TaWMo, (100) slab, thickness ≈ 13 Å by SCAN+rVV10 → N(E) within ~0.2 eV of EF 0.746 states/eV per atom
IrAgCu2Al4 [P3m1] by HSE06 → N(E) within ~0.2 eV of EF 0.181 states/eV per atom
Cu2HgPbS2Se2 [Fmm2, no. 42] by HLE17 → N(E) within ~0.2 eV of EF 0.242 states/eV per atom
TaNbMn [Imma] by vdW-DF-cx → N(E) within ~0.2 eV of EF 0.968 states/eV per atom, spin polarization near EF 12.68 %, largest atomic spin magnetic moment 0.647 Bohr magnetons
In5N4P [R3m, no. 160], uniaxially strained by -1% along [11-20] by r²SCAN → N(E) within ~0.2 eV of EF 0.062 states/eV per atom, E(ε) − E(0) 0.704 meV/atom, tension-positive uniaxial stress -1.266 GPa
Nb2Co3Cu [R-3m, no. 166], biaxially strained by +1% in the (10-10) plane by WC → N(E) within ~0.2 eV of EF 1.403 states/eV per atom
Mg2NiN2 [C2/m, no. 12], biaxially strained by +1.5% in the (001) plane by vdW-DF-cx → N(E) within ~0.2 eV of EF 0.209 states/eV per atom
Cu2Ni2AsP [P4mm, no. 99] by PBEsol → N(E) within ~0.2 eV of EF 0.647 states/eV per atom, elastic constant C11 210.1 GPa, elastic constant C12 105.5 GPa, elastic constant C13 127.7 GPa, elastic constant C33 286.7 GPa, elastic constant C44 -2.53 GPa
3R-TaS2, biaxially strained by -1% in the (0001) plane by rev-vdW-DF2 → N(E) within ~0.2 eV of EF 0.750 states/eV per atom, mean Fermi speed 2.706 10⁵ m/s, E(ε) − E(0) 3.369 meV/atom, mean in-plane normal stress in the tension-positive convention -2.894 GPa
FePt3Mg2 [P4/mmm, no. 123] by PBEsol → N(E) within ~0.2 eV of EF 0.741 states/eV per atom, spin polarization near EF -57.85 %, largest atomic spin magnetic moment 3.178 Bohr magnetons
PtCoSi2 [P2_1, no. 4] by PBEsol → N(E) within ~0.2 eV of EF 0.405 states/eV per atom
PuGe3 [Pm-3m], (111) surface, 4.8 Å film by PBEsol+D3(BJ) (remark: not the ground state; doubtful) → N(E) within ~0.2 eV of EF 1.958 states/eV per atom
Ta4WN5 [P-6m2, no. 187] by PBEsol → N(E) within ~0.2 eV of EF 0.244 states/eV per atom, Voigt–Reuss–Hill shear modulus 232.0 GPa, polycrystalline Young's modulus (Hill) 575.8 GPa, elastic constant C11 670.2 GPa, elastic constant C12 196.7 GPa, elastic constant C13 202.8 GPa
Mg2NiAg [Fm-3m, no. 225], (110) surface plane, film 6.7 angstroms in thickness by HSE06 → N(E) within ~0.2 eV of EF 0.364 states/eV per atom
RuPtAl2 [P4/mmm] by PBEsol → N(E) within ~0.2 eV of EF 0.168 states/eV per atom, mean Fermi speed 7.754 10⁵ m/s, Voigt–Reuss–Hill shear modulus 112.9 GPa, polycrystalline Young's modulus (Hill) 288.8 GPa, elastic constant C11 368.2 GPa, elastic constant C12 131.7 GPa
CaLiAuAl [Cmc2_1, no. 36] by rev-vdW-DF2 → N(E) within ~0.2 eV of EF 0.464 states/eV per atom
Co3Zn2Sn [P-3m1, no. 164], at the lattice parameters of Co3Zn2Ge by PBEsol → N(E) within ~0.2 eV of EF 0.405 states/eV per atom
Hf6AlN [R-3], (11-20) surface, 12.4 Å film by mBEEF → N(E) within ~0.2 eV of EF 0.874 states/eV per atom
Ta3CN2 [Amm2, no. 38] by rev-vdW-DF2 → N(E) within ~0.2 eV of EF 0.222 states/eV per atom
RhPt5 [C2/m, no. 12], uniaxially strained by +3.6% along [100] by r²SCAN+SOC → N(E) within ~0.2 eV of EF 1.709 states/eV per atom, E(ε) − E(0) 10.83 meV/atom, tension-positive uniaxial stress 6.168 GPa
La2Cu2O5 [Pbam, no. 55], (100) surface plane, film 10.8 angstroms in thickness by HSE03 → N(E) within ~0.2 eV of EF 0.283 states/eV per atom
LaRh2Si2N [I4/mmm, no. 139], biaxially strained by +4.5% in the (100) plane by r²SCAN → N(E) within ~0.2 eV of EF 0.417 states/eV per atom, E(ε) − E(0) 52.53 meV/atom, mean in-plane normal stress in the tension-positive convention 11.00 GPa
WRu [Imma] by PBEsol → N(E) within ~0.2 eV of EF 1.074 states/eV per atom, mean Fermi speed 3.200 10⁵ m/s
ZnPbTi4N2 [P-6m2, no. 187], biaxially strained by +1.6% in the (0001) plane by r²SCAN-L → N(E) within ~0.2 eV of EF 0.609 states/eV per atom